According to optB88-vdW, rock salt yttrium monocarbide has a cell volume V (Z = 4) of 130.9 Å³.
At the r²SCAN+rVV10 level, SiTeS (P-1) shows a conventional cell volume of 179.2 Å³ and a number of atoms in the cell of 6.
At the DFT (r2SCAN) level, La3Co2Ni4 (C2/m) shows a conventional cell volume of 339.6 Å³ and a number of atoms in the cell of 18.
At the BEEF-vdW level, SnAu2SbBi2 (Cm) shows a unit-cell volume of 349.0 Å³ and a number of atoms in the cell of 12.
At the DFT (PBEsol) level, bcc titanium shows a volume of the unit cell of 32.89 Å³, a number of atoms in the cell of 2 and a volume per atom of 16.45 Å³.
At the hybrid DFT (HSE06) level, LiGaZrSn2Ta2O13 (P2_1) shows a unit cell volume of 453.6 Å³ and a number of formula units Z of 2.
According to HSE03, rock salt aluminum arsenide (Fm-3m) has a cell volume V (Z = 4) of 145.6 Å³.
According to DFT (PBEsol), CaMnAsBr (Pmm2) (remark: not the ground state) has a cell volume of 93.92 Å³ and a number of formula units Z of 1.
At the PET-OMAD-S (machine-learned potential) level, Y2AgO4 (I4/mmm) shows a unit-cell volume of 182.5 Å³ and a number of formula units Z of 2.
At the SevenNet-0 (machine-learned potential) level, RuCuAl4 (P4/mmm) shows a unit-cell volume of 101.8 Å³ and a number of atoms in the cell of 6.
According to DFT-LDA, LuCN2F (Cmcm) has a unit cell volume of 210.9 Å³ and a number of atoms in the cell of 20.
At the DFT (r2SCAN) level, Be2TeS (I-42d) shows a cell volume V (16 atoms) of 291.0 Å³ and a volume per atom of 18.19 Å³.
At the PBEsol+D3(BJ) level, InGaN2 (P3m1) shows a unit cell volume of 53.48 Å³, a number of atoms in the cell of 4 and a volume per atom of 13.37 Å³.
At the PET-OMATPES (a learned potential that was trained on r²SCAN), at its own relaxed structure and not DFT's level, α-gallium fluoride shows a unit cell volume (hexagonal axes) of 276.0 Å³ and a number of formula units Z of 6.
According to DFT (PBEsol), YMoN3 (C2/c) has a unit cell volume (Z = 8) of 577.5 Å³.
At the DFT (PBEsol) level, Ti2Mn4Al3 (P-3m1) shows a unit cell volume (9 atoms) of 114.5 Å³.